First-principles data

According to r²SCAN+rVV10, Sn₃AsTe₂ (P-3m1) has an unscreened plasma frequency along a of 4.81 eV, a plasma frequency along the b axis of 4.81 eV, an unscreened plasma frequency along c of 4.48 eV and a max. eigenvalue of the ω_p tensor of 4.81 eV. At the r²SCAN+rVV10 level, MgBi₂ (Fd-3m) shows an unscreened plasma frequency along a of 6.38 eV, a plasma frequency along the b axis of 6.38 eV, an unscreened plasma frequency along c of 6.38 eV and a max. eigenvalue of the ω_p tensor of 6.38 eV.